Calculations on C13H15N3O2S (space group P-1, no. 2) with r2SCAN+rVV10 yield a Bader volume averaged over C sites of 10.0 Å³, a Bader volume averaged over H sites of 5.9 Å³, a Bader volume averaged over O sites of 17.6 Å³, a Bader volume averaged over N sites of 18.5 Å³ and a Bader volume averaged over S sites of 5.5 Å³. Calculations on TiFe3Al2 (space group P4/mmm, no. 123) (-1.2% equibiaxial strain in (001)) with GGA-PBEsol yield an energy difference ΔE with respect to the unstrained lattice of 3.834 meV/atom and an average of the two in-plane principal stresses (tension taken as positive) of -4.060 GPa.